Simulation summary

Task: estimate the r2SCAN+U shifted to the HSE06 gap result for Sc2V2O7 [C2/m].
Answer: direct optical absorption onset E_onset at 10 μm⁻¹ 1.57 eV and ideal solar cell efficiency η (thickness L = 0.5 μm, direct absorption) 22.8 %

Task: estimate the r2SCAN with HSE06 band edges result for Al vacancy in GaAl3As4 [P-43m] (remark: further charges may be stable).
Answer: no. of unpaired electrons for defect charge +3 0.00, no. of unpaired electrons for defect charge +1 0.00, no. of unpaired electrons for defect charge -1 2, no. of unpaired electrons for defect charge -2 1 and no. of unpaired electrons for defect charge -3 0.00

Q: What does hybrid DFT (HSE06) give for a V_S center in Sr2YAg5S6 [C2/m] (4i position, fractional coordinates 0.16, 0, 0.11)?
A: The (+2/0) charge transition level above the VBM is 0.63 eV, the (+2/0) charge transition level below the CBM is 1.66 eV, the (0/−1) charge transition level above the VBM is 2.28 eV and the (0/−1) charge transition level below the CBM is 0.01 eV.

Q: What does r2SCAN+rVV10 give for K3Sb2 [C2/c]?
A: The distance between nearest antimony atoms is 2.79 Å, the NN K–Sb separation is 3.52 Å and the distance between nearest potassium atoms is 3.65 Å.

Task: estimate the r2SCAN+D3(BJ)-ATM result for Si3GeN4O2 [P1].
Answer: static dielectric constant ε0 6.7

Q: What does EV93 give for InAl4As4Sb [I-4m2] (pressure: 8 GPa)?
A: The strong-absorption onset (α = 10 μm⁻¹) is 2.884 eV, the reflectance (589 nm) is 30.38 %, the index of refraction n for 589 nm light is 3.456, the k at 589 nm is 0.045 and the index of refraction n for 193 nm light is 1.275.

Q: What does hybrid DFT (HSE06) give for an Y_Cu center in BaYCuTe3 [Cmcm] (remark: further charges may be stable)?
A: The (+2/+1) charge transition level above the VBM is 1.04 eV, the (+2/+1) charge transition level below the CBM is 0.12 eV, the (+1/0) charge transition level above the VBM is 1.13 eV and the (+1/0) charge transition level below the CBM is 0.03 eV.

Q: What does DFT (r2SCAN) give for MoFeGa [P-62m]?
A: The TCW is -1350 K.

Q: What does r2SCAN+U give for Na2Co(SeO4)2·2H2O [P-1]?
A: The square root of the a-axis mean-square displacement of H at 298 K is 0.179 Å, the square root of the b-axis mean-square displacement of H at 298 K is 0.173 Å, the rms displacement of H along c at 298 K is 0.152 Å, the square root of the a-axis mean-square displacement of Se at 298 K is 0.085 Å, the square root of the b-axis mean-square displacement of Se at 298 K is 0.093 Å and the rms displacement of Se along c at 298 K is 0.093 Å.

Q: What does r2SCAN+rVV10 give for NaLuCl4 [Pbcn]?
A: The square root of the per-axis mean-square displacement (MSD) of Na at 298 K is 0.164 Å, the square root of the per-axis mean-square displacement (MSD) of Lu at 298 K is 0.130 Å and the square root of the per-axis mean-square displacement (MSD) of Cl at 298 K is 0.160 Å.

Task: estimate the r2SCAN+U result for AcNiTcO6 [P312].
Answer: site-averaged Ni spin moment (incl. induced contributions) 2 Bohr magnetons

Q: What does DFT (r2SCAN) give for yttrium aluminum garnet (Y3Al5O12)?
A: The square root of the per-axis mean-square displacement (MSD) of Y at 0 K is 0.034 Å, the square root of the per-axis mean-square displacement (MSD) of Al at 0 K is 0.042 Å and the square root of the per-axis mean-square displacement (MSD) of O at 0 K is 0.051 Å.